Computed values

When PtCu3 [Pm-3m] is calculated with r²SCAN, the max. phonon frequency is 249 cm-1, the ⟨ω_ph⟩ is 157 cm-1, the Debye temperature from the first moment of the phonon density of states is 300 K, the largest phonon band gap is 0 cm-1, the vibrational zero-point energy is 29.1 meV atom⁻¹ and the specific heat c_v at 298 K is 0.245 J g⁻¹ K⁻¹. When Tl3CdMn2Cl9 [P-3m1] is calculated with r²SCAN+U+rVV10, the Mn–Cl nearest-neighbor distance is 2.49 Å, the Cd–Cl nearest-neighbor distance is 2.58 Å and the Tl–Cl nearest-neighbor distance is 3.55 Å. When LiLaGe2 [Pnma] is calculated with r²SCAN, the V_zz at the Li nucleus is -0.03 ×10²¹ V/m², the V_zz at the La nucleus is 9.56 ×10²¹ V/m², the EFG asymmetry (La) is 0.76, the abs(C_Q) for La is 47.6 MHz and the highest-frequency La NQR line is 9.57 MHz. When MoIr3Mn2 [C2/m] is calculated with PBEsol (remark: not the ground state), the average volume per atom is 13.3 Å3/atom. When CaYPd [I4mm] is calculated with r²SCAN, the V_zz at the Ca nucleus is -1.17 ×10²¹ V/m², the EFG asymmetry (Ca) is 0.00, the abs(C_Q) for Ca is 1.15 MHz, the highest-frequency Ca NQR line is 0.247 MHz, the V_zz at the Y nucleus is 2.61 ×10²¹ V/m² and the EFG asymmetry (Y) is 0.00. When CuTa2O6 [Pmmm] is calculated with r²SCAN, the magnetization is 0.055 T. When CdMn2S3 [Cc] is calculated with HSE06, the computed direct gap E_g^dir is 2.91 eV. When Sc2MgZr4 [Cmmm] is calculated with r²SCAN, the formation energy is 0.09 eV atom⁻¹.